Computed values

| formula | symmetry | system | theory | S (undoped, T = 300 K) [μV/K] |
|---|---|---|---|---|
| CaAuSb | F-43m, No. 216 | temperature: 300 | a constant relaxation time in r2SCAN with spin-orbit coupling | -48 |